{"formula": "tetragonal Nb₄SiB", "sg": "P4/mcc", "xc": "r2SCAN", "zz component of the Nb electric-field-gradient tensor in its principal axis system [×10²¹ V/m²]": 2.65, "ηQ(Nb)": 0.81, "abs(CQ) for Nb [MHz]": 20.5, "position of the highest-frequency peak in the niobium NQR spectrum [MHz]": 3.22, "zz component of the Si electric-field-gradient tensor in its principal axis system [×10²¹ V/m²]": 4.17, "ηQ(Si)": 0.00}
{"formula": "tetragonal ScNiCu(110) slab", "sg": "I4mm", "case": "film thickness 6.8 Å", "xc": "PBEsol+DMFT", "largest local d moment surviving at long times in the paramagnet [Bohr magnetons]": 0.080, "largest instantaneous d-shell magnetic moment [Bohr magnetons]": 0.994, "quasiparticle mass enhancement": 1.112}
{"formula": "monoclinic Ba₃Sr₅MnTi₇O₂₄", "sg": "Cm", "xc": "r²SCAN+U", "convex hull distance ΔE_hull [meV atom⁻¹]": 14, "density ρ [g/cm3]": 5.54}
{"formula": "cubic ZrNi₄Au", "sg": "F4̄3m", "xc": "r2SCAN", "elastic stiffness C11 [GPa]": 314, "elastic stiffness C12 [GPa]": 146, "elastic stiffness C44 [GPa]": 105}
{"formula": "GdPtP", "sg": "P-6m2", "case": "(10-10) surface, ending in P over Gd and, on the other side, ending in Pt over Gd", "xc": "r2SCAN", "mean specific surface energy [J m-2]": 1.72, "azimuthally averaged mean surface stress (tensile > 0) [N/m]": 2.5}
{"formula": "Ba5SrTe6", "sg": "C2/m", "xc": "r²SCAN+rVV10 and r²SCAN", "wavenumber of the most intense infrared band [cm⁻¹]": 103, "band strength A of the most intense IR absorption [km/mol]": 459, "total infrared intensity [km/mol]": 1727, "highest infrared-active longitudinal optical mode frequency [cm⁻¹]": 145}
{"formula": "orthorhombic Ca₃Ga₂As₄(010) slab", "sg": "Pnnm", "case": "terminated by Ca over As", "xc": "r2SCAN", "isotropic part of the surface stress tensor (positive for tension) [N/m]": 0.2}
{"formula": "monoclinic CsSrNbSe₄", "sg": "P2₁/m", "xc": "r²SCAN+rVV10", "formation enthalpy [eV/atom]": -1.50}
{"formula": "orthorhombic Y₃Mg₂Ag₃", "sg": "Immm", "xc": "r2SCAN", "ρλ product along the least favorable axis [×10⁻¹⁶ Ω m²]": 21.1}
{"formula": "La3Ag", "sg": "Pm-3m", "case": "(111) surface", "xc": "r²SCAN+rVV10", "remark": "perhaps lowered by a distortion", "specific surface energy [J m-2]": 0.92}
{"formula": "orthorhombic MgUB₂O₇", "sg": "Pbcm", "xc": "r2SCAN", "shortest B–O distance [Å]": 1.34, "shortest U–O distance [Å]": 1.81, "shortest Mg–O distance [Å]": 2.02}
{"formula": "cubic ZnMnCr₄Te₈", "sg": "F4̄3m", "case": "temperature: 300 K", "xc": "r²SCAN+rVV10", "phonon thermal conductivity (κph) [W/(m K)]": 8.2, "monoisotopic lattice thermal conductivity [W/(m K)]": 8.4, "κph with boundary scattering for 100 nm grains [W/(m K)]": 3.6, "thermal diffusivity α (lattice only) [mm²/s]": 5.5, "volumetric specific heat at constant volume [MJ/(m³ K)]": 1.49, "heat-capacity-weighted mean anharmonic linewidth relative to frequency (%)": 0.91}
{"formula": "orthorhombic Ga₂MoO₄(SeO₃)₂", "sg": "Pnma", "xc": "r2SCAN", "vibrational contribution to the free energy at 50 K [meV atom⁻¹]": 72, "vibrational contribution to the free energy at 100 K [meV atom⁻¹]": 71, "vibrational contribution to the free energy at 200 K [meV atom⁻¹]": 62, "vibrational contribution to the free energy at 298 K [meV atom⁻¹]": 45, "vibrational contribution to the free energy at 600 K [meV atom⁻¹]": -39, "vibrational contribution to the free energy at 1000 K [meV atom⁻¹]": -206}
{"formula": "RbNa2Sc3Se6", "sg": "Cm", "xc": "PET-OMat-S (machine-learned potential)", "remark": "without LO-TO splitting", "highest phonon wavenumber at q = 0 (without LO–TO splitting) [cm⁻¹]": 276}
{"formula": "tetragonal KAuSe₂", "sg": "P4/mbm", "case": "conduction-band electrons", "xc": "HSE06 + spin-orbit coupling", "thermoelectric power at room temperature and a carrier density of 1e+18 cm⁻³ [μV/K]": -644, "thermoelectric power at room temperature and a carrier density of 1e+19 cm⁻³ [μV/K]": -446, "thermoelectric power at room temperature and a carrier density of 1e+20 cm⁻³ [μV/K]": -255, "thermoelectric power at room temperature and a carrier density of 1e+21 cm⁻³ [μV/K]": -102}
{"formula": "ScNi2Sb2", "sg": "P4/nmm", "xc": "r2SCAN", "Sc 3d orbital occupancy per atom": 1.9, "EF-referenced center of mass of the occupied Sc 3d partial DOS [eV]": -2.10, "Ni 3d orbital occupancy per atom": 9.0, "EF-referenced center of mass of the occupied Ni 3d partial DOS [eV]": -2.12, "Sb 5s orbital occupancy per atom": 1.6, "EF-referenced center of mass of the occupied Sb 5s partial DOS [eV]": -10.33}
{"formula": "tetragonal LiNi₂B₂", "sg": "P4/mbm", "case": "plane: (0 0 1), along: 1 0 0", "xc": "PBEsol", "theoretical shear strength [GPa]": 19.3, "shear strain at maximum shear stress [%]": 20}
{"formula": "monoclinic Sr₅PbS₆", "sg": "C2/m", "xc": "r²SCAN+rVV10", "formation enthalpy [eV/atom]": -2.19}
{"formula": "orthorhombic CsAgCl₂", "case": "holes", "xc": "r²SCAN + spin-orbit coupling", "thermoelectric power at 600 K and a carrier density of 1e+18 cm⁻³ [μV/K]": 739, "thermoelectric power at 600 K and a carrier density of 1e+19 cm⁻³ [μV/K]": 540, "thermoelectric power at 600 K and a carrier density of 1e+20 cm⁻³ [μV/K]": 342, "thermoelectric power at 600 K and a carrier density of 1e+21 cm⁻³ [μV/K]": 146}
{"formula": "tetragonal In₂HfBr₅Cl", "sg": "I4mm", "xc": "r²SCAN+rVV10", "monolayer thickness t (top to bottom atomic plane) [Å]": 5.01, "strain ε of the layer when freed from the bulk [%]": 0.6, "d_interlayer (bulk) [Å]": 5.12, "closest atomic contact between neighboring layers [Å]": 3.68}
{"formula": "trigonal GaGeAsS", "sg": "P3m1", "xc": "r²SCAN and r²SCAN+rVV10", "ordinary refractive index": 3.041, "refractive index for light polarized along the c axis": 2.552}
{"formula": "rhombohedral SrB₂S₄", "sg": "R3̄", "xc": "GW (G0W0@r²SCAN)", "calculated bandgap energy [eV]": 4.75}
{"formula": "orthorhombic Sr₃AlP₃", "sg": "Cmce", "case": "Sm replacing Sr, on the 8f position with (x, y, z) = (0, 0.17, 0.15)", "xc": "HSE06", "remark": "4f levels left out", "E(1+/0) - E_VBM [eV]": 1.76, "E_CBM - E(1+/0) [eV]": 0.03}
{"formula": "tetragonal Sc₂AuAl", "sg": "P4/mmm", "xc": "r2SCAN", "real part ε1 of the complex permittivity for 633 nm light": 1.3, "ε″(633 nm)": 15}